CaAl₂As₂O₇ [#155]; r²SCAN (remark: signs depend on the cell's orientation); piezoelectric strain tensor component d11: 2.8 pC/N; piezoelectric strain tensor component d14: 0.1 pC/N
ordered Mg₀.₂₅Cd₀.₂₅Zn₀.₅Se₀.₅S₀.₅ [#5], (001) biaxial strain, ε = -0.75%; HSE06; a-axis length: 12.78 Å; b: 5.666 Å; lattice parameter c: 5.761 Å; mass density: 4.343 g/cc; nearest-neighbor distance averaged over all atoms: 2.424 Å; minimum first-shell coordination distance d_min of Se: 2.478 Å
CaNi₂As₂ [#164]; r²SCAN; ε_1 at 633 nm: -7.0; absorptive part ε_2 of the complex permittivity for 633 nm light: 11
RbFeS₂ [#71]; r2SCAN+rVV10; electron effective mass along a: 2.9 m_e; electron effective mass along b: 12 m_e; c-axis electron effective mass: 48 m_e
Mg₂Pd₃P₂ [#12]; r²SCAN; spectral width of the hyperbolic regime: 0.00 eV; mean imaginary part of the interband dielectric function from 800 to 2500 nm: 29
La₅Mg₂ [#12]; r²SCAN; V_zz(Mg): -0.15 ×10²¹ V/m²; Mg NQCC (absolute value): 0.723 MHz; highest pure quadrupole resonance frequency of magnesium: 0.216 MHz
SrLaAlTiO₆ [#146]; a fit to the RPA's screening (on r2SCAN's bands); screening parameter μ: 1.48 Å⁻¹
KMnVS₃ [#63]; r2SCAN + SOC; vanadium orbital moment m_orb for the [0.05 1 −0.01] spin direction: -0.024 Bohr magnetons
Li₂Bi₂O₂SSe [#99]; r2SCAN+D3(BJ); lowest zone-center optical phonon frequency (negative if imaginary): 44.41 cm-1
Mn₃PaO₈ [#12]; r2SCAN+U; formation enthalpy: -2.3 eV per atom
Cu₂AuSi [#25]; r²SCAN; V_zz(Si): 1.55 ×10²¹ V/m²; Si quadrupolar asymmetry parameter η_Q: 0.88
Mg₃V₂O₈ (magnesium orthovanadate) [#166], Li_{Mg} center; HSE06 (remark: further charges may be stable); charge-state transition level (0/-1) referenced to the VBM: 0.74 eV; charge-state transition level (0/-1) under the CBM: 4.24 eV